DFT results

hexagonal ZrOsP in P-62m, neutral V_Os defect, Os-rich regime by r²SCAN → unrelaxed formation energy 1.07 eV, change of net moment 0.0 μB
Ga5As3Se3 in Pmm2, As on Se's site, site 2h at 0.5 0.35 0.28, in the growth that favours it most by r2SCAN+rVV10 with HSE06 band edges (remark: further charges may be stable) → formation energy with Fermi level in mid gap 0.43 eV
monoclinic Gd3Si2S8Br in C2/c by r²SCAN → electron density of states mass 36 m_e, effective density of conduction states at 300 K 5.4e+21 per cm³, distance to the next conduction band of its spin 0.00 eV, hole mass 2.2 m_e, hole density of states mass 4.2 m_e, effective density of valence states at 300 K 2.1e+20 per cm³
tetragonal Zr2Pt2Ag in P4/mbm by r²SCAN → shear modulus 51.6 GPa, Young's modulus 140 GPa, Poisson ratio 0.35, density 11.9 g/cm³, hydrostatic bulk modulus 158 GPa, universal anisotropy index 0.27
monoclinic Mg2HgTe3 in Cc, Dy_Hg defect by r2SCAN+rVV10 with HSE06 band edges (remark: 4f levels left out) → transition level above valence band (+1/-1) 1.64 eV, transition level below conduction band (+1/-1) 0.44 eV
cubic Cu2MgMn3O8 in P4332 by r2SCAN+U → energy above hull 1 meV/atom, density 5.16 g/cm³
monoclinic C16H12N6Pd in P21/c by r2SCAN+rVV10 → volume 10 Å³/atom
tetragonal CaFeNiAs2 in I-4m2 by r²SCAN → plasma frequency 2.02 eV, rms Fermi velocity 2.65 ×10⁵ m/s, resistivity times mean free path 33.5 ×10⁻¹⁶ Ω m², lowest plasma frequency 1.30 eV, highest plasma frequency 2.30 eV, resistivity times mean free path along best axis 26.0 ×10⁻¹⁶ Ω m²